Computed values

With GGA-PBEsol, we obtain for AlGaSSe<sub>2</sub> (#78) a unit cell volume of 541.8 Å³ and a number of atoms in the cell of 20.

Calculations on PdSnTe<sub>2</sub> (#11) with GGA-PBEsol yield a cell volume (Z = 2) of 216.1 Å³ and a volume per atom of 27.01 Å³.

With GGA-PBEsol, we obtain for ordered LaRu<sub>2</sub>Al<sub>1.5</sub>In<sub>0.5</sub>B (#107) a conventional cell volume of 404.7 Å³ and a number of atoms in the cell of 24.

With r2SCAN meta-GGA, we obtain for Au<sub>2</sub>HgSiS<sub>2</sub>Se<sub>2</sub> (#42) a conventional cell volume of 761.7 Å³ and a number of atoms in the cell of 32.

With r2SCAN+rVV10, we obtain for YBiIn2O6 (P31m) a cell volume (Z = 3) of 432.0 Å³ and a volume per atom of 14.40 Å³.

Calculations on Cd<sub>3</sub>Mg<sub>3</sub>Se<sub>2</sub>Te<sub>4</sub> (#8) with MACE-MPA-0 (machine-learned potential) yield a unit cell volume (24 atoms) of 801.0 Å³.

With r2SCAN+rVV10, we obtain for ordered Hg<sub>0.75</sub>Zn<sub>0.25</sub>F (#14) a volume of the conventional unit cell (16 atoms) of 259.2 Å³.

With GGA-PBEsol, we obtain for Ca<sub>2</sub>Au<sub>2</sub>AsSb (#156) a unit cell volume of 136.6 Å³ and a number of formula units Z of 1.

With SevenNet-l3i5 (machine-learned potential), we obtain for Rh<sub>21</sub>NiPt<sub>2</sub> (#71) a volume of the unit cell of 683.8 Å³ and a number of formula units Z of 2.

Calculations on barium hydroxide (#44) with r2SCAN+rVV10 yield a cell volume (Z = 2) of 134.8 Å³ and a volume per atom of 13.48 Å³.

Calculations on wurtzite zinc telluride with bond-order (force field) yield a conventional cell volume of 109.7 Å³ and a number of atoms in the cell of 4.

With vdW-DF3-opt2, we obtain for 3R-tantalum disulfide a conventional cell volume (hexagonal axes, Z = 3) of 172.6 Å³.